Simulation summary

* NiGeWO6 [Pbcn]: PET-OMat, harmonic, at constant volume, on a structure that the potential relaxed and DFT didn't harmonic heat capacity at 298 K by a learned potential 165.6 J/(mol K)
* BaLaSn [#139]: a learned potential, harmonic, at constant volume, without any electrons' part, on a structure that the potential relaxed and DFT didn't harmonic heat capacity at 298 K by a learned potential 73.8 J/(mol K)
* Zn3WO6 [#146]: PET-MAD, harmonic, at constant volume, on a structure that the potential relaxed and DFT didn't harmonic heat capacity at 298 K by a learned potential 196 J/(mol K)
* LaSc2Ge3 [#2]: PET-MAD, harmonic, at constant volume, on a structure that the potential relaxed and DFT didn't harmonic heat capacity at 298 K by a learned potential 142.8 J/(mol K)
* Rh2PdSi3 [#62]: PET-MAD, harmonic, at constant volume, on a structure that the potential relaxed and DFT didn't harmonic heat capacity at 298 K by a learned potential 133.2 J/(mol K)
* Si(NH2)2F2 [#12]: a learned potential, harmonic, at constant volume, without any electrons' part, on a structure that the potential relaxed and DFT didn't harmonic heat capacity at 298 K by a learned potential 98.1 J/(mol K)
* Y2CuGe3 [#191]: a learned potential, harmonic, at constant volume, without any electrons' part, on a structure that the potential relaxed and DFT didn't harmonic heat capacity at 298 K by a learned potential 141.6 J/(mol K)
* Ba4CaGe [#129]: PET-MAD, harmonic, at constant volume, on a structure that the potential relaxed and DFT didn't harmonic heat capacity at 298 K by a learned potential 147.0 J/(mol K)